Calculated properties

When diamond cubic tin is calculated with GGA-PBE, the unit cell volume (8 atoms) is 293.3 Å³. When LiLaAu2P2 (#164) is calculated with r²SCAN, the volume of the unit cell (6 atoms) is 115.1 Å³. When InAl2As3 (I-4m2) is calculated with LDA, the volume of the unit cell (12 atoms) is 288.3 Å³. We ran r²SCAN on LuGaO3 (#74) and found that its conventional cell volume is 218.1 Å³ and its number of formula units Z is 4. When GaAlNAs (#26) is calculated with MACE-MPA-0 (machine-learned potential) (remark: doubtful: it relaxed to a cell whose proportions differ from the given one's by over 8%), the unit cell volume (Z = 2) is 131.4 Å³. When Ca5Ga4Ge (#123) is calculated with r²SCAN, the volume of the conventional unit cell (10 atoms) is 241.9 Å³. When BaEuH2Cl2 (#74) is calculated with HSE, the unit cell volume is 514.0 Å³ and the number of formula units Z is 4. When GaAlTe2Se (#36) is calculated with MACE-MPA-0+D3(BJ) (machine-learned potential), the cell volume V is 527.3 Å³, the number of atoms in the cell is 20 and the volume per atom is 26.36 Å³. We ran GGA-PBEsol on AgScZr2 (#99) and found that its unit-cell volume is 83.34 Å³ and its number of formula units Z is 1. We ran r²SCAN on HfPt2Cu (I4/mmm) and found that its unit-cell volume is 123.6 Å³, its number of formula units Z is 2 and its volume per atom is 15.45 Å³. We ran GGA-PBEsol on CaMgPt2Al (#119) and found that its conventional cell volume is 192.2 Å³ and its number of formula units Z is 2. When Ti2NbAu (#123) is calculated with GGA-PBEsol, the conventional cell volume (4 atoms) is 66.13 Å³. We ran MACE-MPA-0 (machine-learned potential) on ZrHf3Si4 (#6) and found that its unit cell volume is 137.3 Å³ and its number of formula units Z is 1. We ran r²SCAN on LaC (#217) and found that its volume of the conventional unit cell (16 atoms) is 471.6 Å³. When Hg2STe (#156) is calculated with HSE, the cell volume is 244.9 Å³, the number of formula units Z is 2 and the volume per atom is 30.61 Å³. We ran r²SCAN on Na2Ba2(O2)3 (#199) and found that its conventional cell volume (Z = 4) is 608.4 Å³ and its volume per atom is 15.21 Å³. We ran r2SCAN+rVV10 on Ge4S2SeTe (#6) and found that its volume of the unit cell (8 atoms) is 189.5 Å³ and its volume per atom is 23.68 Å³. When Zr5Fe4Co (#123) is calculated with PET-OMat-S (machine-learned potential), the cell volume (Z = 1) is 159.6 Å³ and the volume per atom is 15.96 Å³. We ran r²SCAN on Ti2NH (#166) and found that its cell volume V (hexagonal axes, 12 atoms) is 112.3 Å³. When Cu2(AsO4)F (#15) is calculated with r²SCAN, the unit-cell volume is 391.0 Å³ and the number of atoms in the cell is 32. We ran r²SCAN on Ti11MoSn6 (#162) and found that its conventional cell volume is 326.0 Å³ and its number of formula units Z is 1. We ran MS1 on potassium magnesium vanadate (#63) and found that its cell volume is 383.6 Å³ and its number of atoms in the cell is 28. We ran EAM (force field) on Ag3Ni3Al (#160) and found that its unit-cell volume (hexagonal axes, Z = 3) is 310.6 Å³ and its volume per atom is 14.79 Å³. When MgFeCrO4 (#74) is calculated with HSE, the volume of the unit cell (28 atoms) is 294.6 Å³. We ran r2SCAN+rVV10 on KAl(CO3)2 (C2/c) and found that its cell volume (40 atoms) is 434.4 Å³. We ran PET-OMAD-S (machine-learned potential) on CsBiTe2 (R-3m) and found that its cell volume (hexagonal axes) is 478.1 Å³ and its number of formula units Z is 3. We ran r²SCAN on 4H-silicon carbide (#186) and found that its unit cell volume (Z = 4) is 82.59 Å³. When Pt2Ag3 (#166) is calculated with EAM (force field), the unit cell volume (hexagonal axes) is 234.3 Å³, the number of atoms in the cell is 15 and the volume per atom is 15.62 Å³. We ran HSE on Cu2CdSiTeS3 (#8) and found that its unit cell volume is 343.1 Å³ and its number of formula units Z is 2. When antimony sulfide (#12) is calculated with vdW-DF-C09, the cell volume V (Z = 4) is 462.1 Å³. We ran r²SCAN on KGaTi3O8 (P2/m) and found that its conventional cell volume is 300.8 Å³, its number of formula units Z is 2 and its volume per atom is 11.57 Å³. We ran PET-MAD-S 1.6 (machine-learned potential) on TiPtSi (#216) and found that its volume of the conventional unit cell is 201.9 Å³ and its number of formula units Z is 4.